r2SCAN run on Sn4VMg [I4/mcm, No. 140], 119Sn nuclear gamma resonance (NGR) spectrum finished: isomer shift (IS) at the Sn site relative to CaSnO3 or SnO2 = 2.29 mm/s, quadrupolar splitting for Sn = 1.28 mm/s, EFG Vzz (Sn) = -15.1 ×10²¹ V/m², EFG asymmetry parameter η at the Sn site = 0.41
r2SCAN run on Sn2Sr4N [I41/amd, No. 141], 119Sn nuclear gamma resonance (NGR) spectrum finished: isomer shift (IS) at the Sn site relative to CaSnO3 or SnO2 = 2.11 mm/s, quadrupolar splitting for Sn = 2.09 mm/s, EFG Vzz (Sn) = -25.3 ×10²¹ V/m², EFG asymmetry parameter η at the Sn site = 0.03
r2SCAN run on SnPdAgS4 [Imma, No. 74], 119Sn nuclear gamma resonance (NGR) spectrum finished: isomer shift (IS) at the Sn site relative to CaSnO3 or SnO2 = 1.34 mm/s, quadrupolar splitting for Sn = 0.62 mm/s, EFG Vzz (Sn) = -7.41 ×10²¹ V/m², EFG asymmetry parameter η at the Sn site = 0.15
r2SCAN run on Sn2Sc6O [P-3m1, No. 164], 119Sn nuclear gamma resonance (NGR) spectrum finished: isomer shift (IS) at the Sn site relative to CaSnO3 or SnO2 = 1.55 mm/s, quadrupolar splitting for Sn = -0.12 mm/s, EFG Vzz (Sn) = 1.43 ×10²¹ V/m², EFG asymmetry parameter η at the Sn site = 0.00
r2SCAN run on Ca2Rh5Sn4 [Fmmm], 119Sn Mössbauer spectrum finished: isomer shift (IS) at the Sn site relative to CaSnO3 or SnO2 = 1.75 mm/s, quadrupolar splitting for Sn = 1.71 mm/s, EFG Vzz (Sn) = -19.4 ×10²¹ V/m², EFG asymmetry parameter η at the Sn site = 0.63
r2SCAN run on SnTlPt2 [Pmmn, No. 59], 119Sn nuclear gamma resonance (NGR) spectrum finished: isomer shift (IS) at the Sn site relative to CaSnO3 or SnO2 = 1.71 mm/s, quadrupolar splitting for Sn = -0.66 mm/s, EFG Vzz (Sn) = 7.96 ×10²¹ V/m², EFG asymmetry parameter η at the Sn site = 0.20
r2SCAN run on SnAl2Sc [I4/mmm, No. 139], 119Sn nuclear gamma resonance (NGR) spectrum finished: isomer shift (IS) at the Sn site relative to CaSnO3 or SnO2 = 2.16 mm/s, quadrupolar splitting for Sn = -1.96 mm/s, EFG Vzz (Sn) = 23.7 ×10²¹ V/m², EFG asymmetry parameter η at the Sn site = 0.00
r2SCAN+rVV10 run on SnNb2Te4 [P21/c], 119Sn Mössbauer spectrum finished: isomer shift (IS) at the Sn site relative to CaSnO3 or SnO2 = 2.02 mm/s, quadrupolar splitting for Sn = 3.03 mm/s, EFG Vzz (Sn) = -33.7 ×10²¹ V/m², EFG asymmetry parameter η at the Sn site = 0.72
r2SCAN run on Sc2Pd9Sn [P4/mmm], 119Sn Mössbauer spectrum finished: isomer shift (IS) at the Sn site relative to CaSnO3 or SnO2 = 1.73 mm/s, quadrupolar splitting for Sn = 0.01 mm/s, EFG Vzz (Sn) = -0.076 ×10²¹ V/m², EFG asymmetry parameter η at the Sn site = 0.00
r2SCAN run on SnAlPt [F-43m, No. 216], 119Sn nuclear gamma resonance (NGR) spectrum finished: isomer shift (IS) at the Sn site relative to CaSnO3 or SnO2 = 1.49 mm/s, quadrupolar splitting for Sn = 0.00 mm/s
r2SCAN run on La6GaSn2 [P-62m], 119Sn Mössbauer spectrum finished: isomer shift (IS) at the Sn site relative to CaSnO3 or SnO2 = 1.88 mm/s, quadrupolar splitting for Sn = -0.42 mm/s, EFG Vzz (Sn) = 5.11 ×10²¹ V/m², EFG asymmetry parameter η at the Sn site = 0.00
r2SCAN run on Sn2In4Sr3 [C2/m, No. 12], 119Sn nuclear gamma resonance (NGR) spectrum finished: isomer shift (IS) at the Sn site relative to CaSnO3 or SnO2 = 1.91 mm/s, quadrupolar splitting for Sn = 1.52 mm/s, EFG Vzz (Sn) = -18.0 ×10²¹ V/m², EFG asymmetry parameter η at the Sn site = 0.33
r2SCAN+rVV10 run on TlBiSnBr6 [P42nm], 119Sn Mössbauer spectrum finished: isomer shift (IS) at the Sn site relative to CaSnO3 or SnO2 = 4.11 mm/s, quadrupolar splitting for Sn = 0.19 mm/s, EFG Vzz (Sn) = -2.03 ×10²¹ V/m², EFG asymmetry parameter η at the Sn site = 0.83
r2SCAN+rVV10 run on SnInTe2 [R-3m, No. 166], 119Sn nuclear gamma resonance (NGR) spectrum finished: isomer shift (IS) at the Sn site relative to CaSnO3 or SnO2 = 3.36 mm/s, quadrupolar splitting for Sn = 0.05 mm/s, EFG Vzz (Sn) = -0.62 ×10²¹ V/m², EFG asymmetry parameter η at the Sn site = 0.00
r2SCAN+rVV10 run on Bi2Sn2In3 [Immm, No. 71], 119Sn nuclear gamma resonance (NGR) spectrum finished: isomer shift (IS) at the Sn site relative to CaSnO3 or SnO2 = 2.73 mm/s, quadrupolar splitting for Sn = -0.35 mm/s, EFG Vzz (Sn) = 4.18 ×10²¹ V/m², EFG asymmetry parameter η at the Sn site = 0.02
r2SCAN run on SnRh3Sr2 [R-3m, No. 166], 119Sn nuclear gamma resonance (NGR) spectrum finished: isomer shift (IS) at the Sn site relative to CaSnO3 or SnO2 = 1.60 mm/s, quadrupolar splitting for Sn = 1.00 mm/s, EFG Vzz (Sn) = -12.1 ×10²¹ V/m², EFG asymmetry parameter η at the Sn site = 0.00